Calculated properties

compound & symmetry & theory & Drude plasma frequency calculated with r2SCAN [eV] & ρ(300 K) for 8 nm × 8 nm wire from r2SCAN [micro-ohm cm] & phonon contribution to the resistivity at 77 K (Ziman formula, r2SCAN meta-GGA) [micro-ohm cm] & r2SCAN Drude scattering time τ at room temperature [fs] & temperature coefficient of the phonon-limited resistivity at room temperature in r2SCAN [% per K] & maximum-to-minimum directional resistivity ratio from the r²SCAN functional \\
\hline
ScTi₂N₃ & Immm, no. 71 & DFT (r2SCAN) & 6.08 & 25.3 & 1.28 & 6.9 & 0.454 & 1.30 \\